First-principles data

[PBE+U] monoclinic Ca2NiB2O6 (P2_1/c) (remark: another spin order may be lower): net magnetic moment per f.u. = 2.00 Bohr magnetons